{"formula": "C2CuInZr4", "sg": "P-6m2", "xc": "DFT (r2SCAN)", "main component Vzz of the EFG tensor at Cu [×10²¹ V/m²]": -1.84, "electric field gradient asymmetry η at the copper nucleus": 0.00, "magnitude of e²qQ/h at the Cu site [MHz]": 9.81, "Cu NQR frequency ν_NQR (highest line) [MHz]": 4.90, "main component Vzz of the EFG tensor at In [×10²¹ V/m²]": -25.7, "electric field gradient asymmetry η at the indium nucleus": 0.00}
{"formula": "LaO2Rb", "sg": "R-3m", "xc": "hybrid DFT (HSE06)", "calculated bandgap [eV]": 4.86}
{"formula": "BBrN2Sr2", "sg": "R-3m", "xc": "r2SCAN shifted to the HSE06 gap", "photon energy at which the direct absorption coefficient reaches 1 μm⁻¹ [eV]": 5.06, "calculated offset of the absorption onset above the band gap [eV]": 1.52, "photon energy at which the direct absorption coefficient reaches 10 μm⁻¹ [eV]": 5.45, "α_dir(589 nm) [per μm]": 0.00, "ideal solar cell efficiency for a 0.5 μm thick absorber with direct absorption only [%]": 0.0}
{"formula": "CuLuO2", "sg": "R-3m", "case": "(01-12) slab", "xc": "DFT (r2SCAN)", "remark": "on (01−12), next to Cu, Lu and O", "DFT-r2SCAN energy of side-by-side H2 dissociation products [eV]": 0.52}
{"formula": "CuPd2Sr6", "sg": "C2/m", "xc": "r2SCAN+rVV10", "closest Sr–Pd contact distance [Å]": 3.01, "closest Sr–Cu contact distance [Å]": 3.06}
{"formula": "Lu5O24Y11", "sg": "P1", "xc": "DFT (r2SCAN)", "per-atom electron population of the occupied Lu(5d) states": 1.2, "centre of gravity of the occupied Lu 5d states with respect to the top of the valence band [eV]": -2.20, "per-atom electron population of the occupied Lu(4f) states": 14, "centre of gravity of the occupied Lu 4f states with respect to the top of the valence band [eV]": -1.43, "per-atom electron population of the occupied Y(4d) states": 1.2, "centre of gravity of the occupied Y 4d states with respect to the top of the valence band [eV]": -2.20}
{"formula": "C3H5N9", "sg": "P-1", "case": "-1% biaxial strain in the (001) plane", "xc": "HSE06+BSE", "Eb (lowest direct exciton) [eV]": 1.563, "energy of the lowest optically active exciton [eV]": 3.659, "589 nm refractive index with excitonic contributions included": 1.780}
{"formula": "CaSn", "sg": "Cmcm", "case": "neutral Sn vacancy, Sn-rich", "xc": "DFT (r2SCAN)", "defect formation energy (no ionic relaxation) [eV]": 1.99}
{"formula": "a-SiO2", "case": "In substitutional on Si, mean over sites", "xc": "hybrid DFT (HSE06)", "remark": "this method failed its lab check; a learned potential made the glass; HSE06 spreads holes too much in silica", "acceptor ionization energy (-/0) [eV]": 1.87, "(-/0) thermodynamic transition level below the conduction band edge [eV]": 5.62}
{"formula": "ordered Hf0.5Ti0.5Pt3", "sg": "P4/mmm", "xc": "DFT (r2SCAN)", "imaginary part of the dielectric constant due to interband transitions at 0.5 eV": 22, "imaginary part of the dielectric constant due to interband transitions at 0.75 eV": 18, "imaginary part of the dielectric constant due to interband transitions at 1 eV": 27, "imaginary part of the dielectric constant due to interband transitions at 1.25 eV": 30, "imaginary part of the dielectric constant due to interband transitions at 1.5 eV": 25, "imaginary part of the dielectric constant due to interband transitions at 2 eV": 38}
{"formula": "hexagonal trisodium bismuthide", "sg": "P63/mmc", "xc": "r2SCAN+rVV10", "average Bader volume of Na [Å³]": 12.4, "average Bader volume of Bi [Å³]": 83.9}
{"formula": "H2KO3PS", "sg": "Cm", "xc": "DFT (r2SCAN)", "remark": "signs depend on the cell's orientation", "e11 component of the piezoelectric stress tensor [C m⁻²]": -0.17, "e12 component of the piezoelectric stress tensor [C m⁻²]": -0.41, "e13 component of the piezoelectric stress tensor [C m⁻²]": -0.14, "e15 component of the piezoelectric stress tensor [C m⁻²]": 0.03, "e24 component of the piezoelectric stress tensor [C m⁻²]": 0.20, "e26 component of the piezoelectric stress tensor [C m⁻²]": -0.36}
{"formula": "AgRhZr4", "sg": "P4/mmm", "xc": "DFT (r2SCAN)", "real part ε1 of the complex permittivity for 633 nm light": -0.20, "ε″(633 nm)": 27}
{"formula": "H3K2Rb", "sg": "P-3m1", "xc": "DFT (r2SCAN)", "energy above the convex hull [meV per atom]": 4, "crystal binding energy relative to isolated atoms [eV atom⁻¹]": 1.85, "volumetric mass density [g/cc]": 1.92}
{"formula": "paraelectric barium aluminum oxide", "xc": "DFT (r2SCAN)", "average Bader volume of Ba [Å³]": 25.6, "average Bader volume of Al [Å³]": 3.5, "average Bader volume of O [Å³]": 17.7}
{"formula": "rubidium auride", "sg": "Pm-3m", "case": "carriers: holes", "xc": "full matrix elements in PBEsol, on HSE06's bands", "hole mobility μh (full matrix elements) [cm²/Vs]": 280}
{"formula": "rock salt zirconium(IV) carbide", "sg": "Fm-3m", "xc": "PBE0", "a [Å]": 4.692, "experiment": "a = 4.693 Å (fcc)"}
{"formula": "ordered Mg0.5Cd0.5Se", "sg": "P-4m2", "case": "p-type carriers", "xc": "HSE06 with spin–orbit coupling", "S (600 K, doping 1e+18 cm⁻³) [μV/K]": 649, "S (600 K, doping 1e+19 cm⁻³) [μV/K]": 452, "S (600 K, doping 1e+20 cm⁻³) [μV/K]": 263, "S (600 K, doping 1e+21 cm⁻³) [μV/K]": 113}
{"formula": "zinc blende gallium monoarsenide", "sg": "F-43m", "case": "As–Mg defect pair (As_Ga–Mg_Ga)", "xc": "hybrid DFT (HSE06)", "remark": "shallow levels aren't counted", "highest stable charge state q_max [e]": 1, "lowest stable charge state [e]": -1}
{"formula": "AgSe", "sg": "P-1", "xc": "DFT (r2SCAN)", "energy above the convex hull [meV per atom]": 51, "crystal binding energy relative to isolated atoms [eV atom⁻¹]": 2.76, "volumetric mass density [g/cc]": 6.65}
{"formula": "AgLa6Ni3", "sg": "P21/m", "xc": "DFT (r2SCAN)", "per-atom electron population of the occupied Ag(4d) states": 9.7, "occupied Ag 4d band center relative to the Fermi level [eV]": -5.29}
{"formula": "C4Cr4La", "sg": "I4/m", "xc": "DFT (r2SCAN)", "B0 [GPa]": 176}
{"formula": "AgMgPd4", "sg": "Cmmm", "xc": "DFT (r2SCAN)", "plasma frequency [eV]": 5.48, "Fermi velocity vF (rms) [×10⁵ m/s]": 6.34, "product of electrical resistivity ρ and carrier mean free path λ [×10⁻¹⁶ Ω m²]": 11.4, "minimum plasma energy ħω_p [eV]": 5.17, "Drude plasma energy (maximum over directions) [eV]": 5.85, "resistivity × MFP along the best axis [×10⁻¹⁶ Ω m²]": 9.68}
{"formula": "CaPd", "sg": "Pnma", "xc": "DFT (r2SCAN)", "remark": "metallic, and in good metals electrons carry most of the heat", "B/G": 2.44, "longitudinal speed of sound [km/s]": 3.96, "speed of sound (transverse waves) [km/s]": 2.04, "average sound velocity [km/s]": 2.28, "ΘD [K]": 238, "theoretical minimum κL [W/mK]": 0.55}